Computed values

formula	symmetry	theory	result
Co2VO3(PO4)	Cm	r²SCAN+U	electron DOS effective mass 7.9 m₀; effective density of states at the conduction band edge at 300 K 5.5e+20 cm⁻³; energy separation to the next conduction band of the same spin 0.16 eV; exchange splitting between the conduction band minima of the two spin channels 0.08 eV; effective hole mass 7.7 m₀; hole density-of-states effective mass 6.9 m₀
KNpO2(CO3)	P63/mmc	DFT-r2SCAN	electron DOS effective mass 25 m₀; effective density of states at the conduction band edge at 300 K 3.1e+21 cm⁻³; energy separation to the next conduction band of the same spin 0.00 eV; hole density-of-states effective mass 32 m₀; 300 K effective density of valence-band states N_V 4.5e+21 cm⁻³; spacing between the uppermost valence band and the next one of like spin 0.00 eV